Simulation summary

With r2SCAN+rVV10, we obtain for cubic TaC(100) on top of cubic Ir(100) a work of separation of 3.76 J/m², a shortest distance across of 2.24 Å and a contact potential of -2.04 eV.
Calculations on cubic YH2(111) on top of cubic SrS(100) with r2SCAN+rVV10 (remark: this method failed a lab check: work of separation) yield a work of separation of 0.483 J/m².
With r2SCAN+rVV10, we obtain for hexagonal Ti(0001) on top of tetragonal CuGaS2(101) (remark: this method failed a lab check: work of separation) a work of separation of 3.10 J/m².
With r2SCAN+rVV10, we obtain for orthorhombic MoO3(100) on top of trigonal Hf2N2S(0001) a work of separation of 0.478 J/m², a shortest distance across of 2.20 Å and an interface dipole of 1.38 eV.
Calculations on rhombohedral RbTmS2(0001) on top of tetragonal BaTiO3(100), lattice match 3 with r2SCAN+rVV10 yield a work of separation of 0.475 J/m², a shortest distance across of 2.95 Å and an interface dipole of -2.56 eV.
With r2SCAN+rVV10, we obtain for cubic NbO(110) on top of rhombohedral GeTe(11-20) (remark: this method failed a lab check: work of separation) a work of separation of 1.34 J/m².
Calculations on cubic MgAg(110) on top of ε-GaSe(0001) with r2SCAN+rVV10 (remark: this method failed a lab check: work of separation) yield a work of separation of 0.365 J/m².
With r2SCAN+rVV10, we obtain for R-3m KLaO2(0001) on R-3m RbNdO2(0001), fit 3 a work of separation of 1.48 J/m², a shortest distance across of 2.87 Å and an interface dipole of 0.176 eV.
With r2SCAN+rVV10, we obtain for Cmc21 Sr2Nb2O7(010) on Fm-3m Mg2Ge(110) a work of separation of 0.602 J/m², a shortest distance across of 1.99 Å and an interface dipole of -1.57 eV.
With r2SCAN+rVV10, we obtain for cubic TaC(100) on top of tetragonal SnO2(100) (remark: this method failed a lab check: work of separation) a work of separation of 1.86 J/m².
With r2SCAN+rVV10, we obtain for rock-salt InTe(100) on top of hexagonal AlN(10-10) (remark: this method failed a lab check: work of separation) a work of separation of 0.883 J/m².
Calculations on hexagonal Mo2GaC(0001) on top of tetragonal Mo2B(101) with r2SCAN+rVV10 yield a work of separation of 5.33 J/m², a shortest distance across of 2.30 Å and a contact potential of 0.558 eV.